## orthorhombic ordered Hg₀.₅Zn₀.₅Se (No. 31), free carriers (electrons)
HSE06 with spin–orbit coupling results
peak τ-scaled power factor σS²/τ at 300 K: 1.1 ×10¹⁰ W/(m K² s)
peak τ-scaled power factor σS²/τ at 600 K: 3.1 ×10¹⁰ W/(m K² s)
peak τ-scaled power factor σS²/τ at 900 K: 5.5 ×10¹⁰ W/(m K² s)